First-principles data

DFT-r2SCAN gives MoNiP (P6̄2m, hexagonal) an electrical resistivity along the a axis at 300 K of 95 μΩ cm and a ρ (I ∥ c) at 300 K of 96 μΩ cm. DFT-r2SCAN gives Tb3Cu4Si4 (Immm) an electrical resistivity along the a axis at 300 K of 14 μΩ cm, a ρ (I ∥ b) at 300 K of 23 μΩ cm and a ρ (I ∥ c) at 300 K of 35 μΩ cm. DFT-r2SCAN predicts that DyGe₂Pd₂ (I4/mmm, tetragonal) has an electrical resistivity along the a axis at 300 K of 32 μΩ cm and a ρ (I ∥ c) at 300 K of 12 μΩ cm. DFT-r2SCAN predicts that Ti2GeSi3 (Pmmn) has an electrical resistivity along the a axis at 300 K of 16 μΩ cm, a ρ (I ∥ b) at 300 K of 14 μΩ cm and a ρ (I ∥ c) at 300 K of 47 μΩ cm. DFT-r2SCAN gives CuHfNiSi₂ (I4̄m2, tetragonal) an electrical resistivity along the a axis at 300 K of 12 μΩ cm and a ρ (I ∥ c) at 300 K of 12 μΩ cm. DFT-r2SCAN predicts that As₂Ni₄Sc (P4₂/mnm, tetragonal) has an electrical resistivity along the a axis at 300 K of 54 μΩ cm and a ρ (I ∥ c) at 300 K of 22 μΩ cm. DFT-r2SCAN gives TaGe2 (P6222) an electrical resistivity along the a axis at 300 K of 46 μΩ cm and a ρ (I ∥ c) at 300 K of 41 μΩ cm. In the lab, it shows a resistivity of 35 μΩ cm (CrSi2 type, 298 K) and a resistivity of 70.5 μΩ cm (298 K). PBEsol + SOC predicts that BaPtIn2 (Cmcm) has an electrical resistivity along the a axis at 300 K of 30 μΩ cm, a ρ (I ∥ b) at 300 K of 32 μΩ cm and a ρ (I ∥ c) at 300 K of 28 μΩ cm. DFT-r2SCAN predicts that GeS₂Sc₃ (Immm, orthorhombic) has an electrical resistivity along the a axis at 300 K of 20 μΩ cm, a ρ (I ∥ b) at 300 K of 17 μΩ cm and a ρ (I ∥ c) at 300 K of 19 μΩ cm. DFT-r2SCAN predicts that Hf3Te2 (I4/mmm) has an electrical resistivity along the a axis at 300 K of 43 μΩ cm and a ρ (I ∥ c) at 300 K of 480 μΩ cm. DFT-r2SCAN predicts that ZrSi2 (Cmcm) has an electrical resistivity along the a axis at 300 K of 15 μΩ cm, a ρ (I ∥ b) at 300 K of 35 μΩ cm and a ρ (I ∥ c) at 300 K of 12 μΩ cm. Experiment gives it a resistivity of 35 μΩ cm. DFT-r2SCAN predicts that LaPPd (P6₃/mmc, hexagonal) has an electrical resistivity along the a axis at 300 K of 48 μΩ cm and a ρ (I ∥ c) at 300 K of 240 μΩ cm. PBEsol + SOC predicts that CuLa₃Mg₃Pt₂ (P6̄2m, hexagonal) has an electrical resistivity along the a axis at 300 K of 86 μΩ cm and a ρ (I ∥ c) at 300 K of 36 μΩ cm. PBEsol + SOC gives Mg3RhAu2In3 (P-62m) an electrical resistivity along the a axis at 300 K of 15 μΩ cm and a ρ (I ∥ c) at 300 K of 29 μΩ cm. DFT-r2SCAN predicts that Cu₂GaLaSi (P4/nmm, tetragonal) has an electrical resistivity along the a axis at 300 K of 16 μΩ cm and a ρ (I ∥ c) at 300 K of 22 μΩ cm. DFT-r2SCAN gives HfN₃Ti₂ (Immm, orthorhombic) an electrical resistivity along the a axis at 300 K of 22 μΩ cm, a ρ (I ∥ b) at 300 K of 23 μΩ cm and a ρ (I ∥ c) at 300 K of 25 μΩ cm.